## hexagonal Y$_2$O$_3$ [P$\bar{3}$m1, #164], C$_{O}$, site 1a at 0 0 0
DD-RSH-CAM results
remark: further charges may be stable
transition level above valence band (+4/+3): 3.47 eV
transition level below conduction band (+4/+3): 3.54 eV
transition level above valence band (+3/+2): 3.52 eV
transition level below conduction band (+3/+2): 3.50 eV
transition level above valence band (+2/+1): 3.65 eV
transition level below conduction band (+2/+1): 3.37 eV

## post-perovskite CaPtO$_3$, +0.75% shear strain between [100] and [010]
DFT (PBEsol) results
energy relative to the unstrained cell: 0.173 meV/atom
shear stress: 0.645 GPa

## glassy Si$_{0.53}$Al$_{0.47}$O$_{0.9}$N$_{0.58}$
r2SCAN+rVV10 results
remark: a learned potential made the glass
density: 2.95 g/cm³

## ScIrGe [Pnma, #62], p-type conduction
HSE06+SOC results
Seebeck coefficient at 600 K (doping 1e+18 per cm³): 22 μV/K
Seebeck coefficient at 600 K (doping 1e+19 per cm³): 24 μV/K
Seebeck coefficient at 600 K (doping 1e+20 per cm³): 43 μV/K
Seebeck coefficient at 600 K (doping 1e+21 per cm³): 65 μV/K

## TlTbP$_2$Se$_6$ [P2$_1$, #4]
r2SCAN+rVV10 results
hole mass (along a): 0.62 m_e
hole mass (along b): 1.4 m_e
hole mass (along c): 2.6 m_e

## Li4P2S6 [P-3m1], interstitial H
r2SCAN with HSE06 band edges results
remark: further charges may be stable
transition level above valence band (+1/-1): 1.73 eV
transition level below conduction band (+1/-1): 2.00 eV

## Zr2In [P63/mmc]
r2SCAN meta-GGA results
volume: 22 Å³ per atom

## crystalline Hf3Ta on amorphous ZrO2
r2SCAN meta-GGA results
remark: a learned potential made the glass; this method failed its lab check
effective work function: 3.495 eV